DFT results

r²SCAN run on monocalcium aluminate (CaAl₂O₄) [P6₃, #173] finished: net magnetic moment = 0.00 μB/formula unit
r²SCAN run on SrLa2Ir [R3m] finished: net magnetic moment = 0.00 μB/formula unit